With r²SCAN+rVV10, we obtain for triclinic Ti$_{6}$Sn$_{4}$W$_{3}$MoO$_{32}$ (P1) a cell volume V of 518.0 Å³, a number of formula units Z of 1 and a volume per atom of 11.26 Å³.
Calculations on Ba2Sr2Mn3F14 (P-62m) with PBE+U yield a cell volume V of 326.1 Å³ and a number of formula units Z of 1.